Computed values

crystal & symmetry & theory & result \\
\hline
Zr2WC2P & R3m & DFT-r2SCAN & calculated density 8.61 g/cc; signed distance to the hull of all other phases (positive above) 100 meV atom⁻¹; atomisation energy per atom 7.14 eV atom⁻¹; DOS at the Fermi level 0.54 per eV per atom \\
CeOsSi3 & I4mm & DFT-PBE & calculated density 7.76 g/cc; signed distance to the hull of all other phases (positive above) -16 meV atom⁻¹; atomisation energy per atom 5.94 eV atom⁻¹; DOS at the Fermi level 0.69 per eV per atom \\
Mn2IrPt2Cu3 & P4/mmm & DFT-r2SCAN & calculated density 13.78 g/cc; signed distance to the hull of all other phases (positive above) 51 meV atom⁻¹; atomisation energy per atom 4.92 eV atom⁻¹; DOS at the Fermi level 0.45 per eV per atom \\
RbSc2SbSe5 & P21/m & r2SCAN+rVV10 & calculated density 4.66 g/cc; atomisation energy per atom 4.29 eV atom⁻¹ \\
Fe2Al & P-3m1 & DFT-r2SCAN & calculated density 6.23 g/cc; signed distance to the hull of all other phases (positive above) -31 meV atom⁻¹; atomisation energy per atom 4.53 eV atom⁻¹; DOS at the Fermi level 0.37 per eV per atom \\
PdGe2 & Pa-3 & DFT-PBE & calculated density 7.28 g/cc; signed distance to the hull of all other phases (positive above) 181 meV atom⁻¹; atomisation energy per atom 3.85 eV atom⁻¹; DOS at the Fermi level 0.50 per eV per atom \\
CdCo2O3 & Cm & DFT-PBE & calculated density 5.763 g/cc; average nearest-neighbor distance 2.002 angstrom; cell length a 12.41 angstrom; cell length b 3.333 angstrom; c-axis lattice parameter 8.085 angstrom; lattice angle β of the conventional cell 106.4 deg \\
Nb4BC4 & P3m1 & DFT-r2SCAN & calculated density 7.59 g/cc; atomisation energy per atom 7.32 eV atom⁻¹; DOS at the Fermi level 0.346 per eV per atom \\
ThRuSi2 & Cmcm & DFT-r2SCAN & calculated density 8.63 g/cc; atomisation energy per atom 6.20 eV atom⁻¹; DOS at the Fermi level 0.65 per eV per atom \\
Mg5Ga3Sn & Amm2 & DFT-r2SCAN & calculated density 3.96 g/cc; signed distance to the hull of all other phases (positive above) 97 meV atom⁻¹; atomisation energy per atom 2.36 eV atom⁻¹; DOS at the Fermi level 0.27 per eV per atom \\
Cu3In3Se4Br4 & P-4 & r2SCAN+rVV10 & calculated density 5.21 g/cc; signed distance to the hull of all other phases (positive above) 35 meV atom⁻¹; atomisation energy per atom 3.27 eV atom⁻¹ \\
BaMnAsF & P4/nmm & r2SCAN+rVV10 & calculated density 5.54 g/cc; signed distance to the hull of all other phases (positive above) -38 meV atom⁻¹; atomisation energy per atom 4.65 eV atom⁻¹ \\
Li2AgAs & P6_3/mmc & r2SCAN+rVV10 & calculated density 4.87 g/cc; signed distance to the hull of all other phases (positive above) 18 meV atom⁻¹; atomisation energy per atom 2.90 eV atom⁻¹; DOS at the Fermi level 0.05 per eV per atom \\
BiSbTeSe2 & R3m & r2SCAN+D4 & calculated density 6.77 g/cc; signed distance to the hull of all other phases (positive above) -3 meV atom⁻¹ \\
Rb2Na2BeP2 & R-3m & DFT-r2SCAN & calculated density 2.27 g/cc; signed distance to the hull of all other phases (positive above) 51 meV atom⁻¹; atomisation energy per atom 2.49 eV atom⁻¹ \\
Ba2Mg2SeS3 & Cm & r2SCAN+rVV10 & calculated density 3.88 g/cc; signed distance to the hull of all other phases (positive above) 34 meV atom⁻¹; atomisation energy per atom 4.53 eV atom⁻¹ \\